Calculated properties

According to PBEsol, Ca2Cu4Se3S [Cm] has an energy of formation of -0.87 eV per atom.

According to r2SCAN+rVV10, CuZnCl3 [C2/m, #12] has a nearest neighbours (Cu–Cl) of 2.21 Å and a nearest neighbours (Zn–Cl) of 2.25 Å.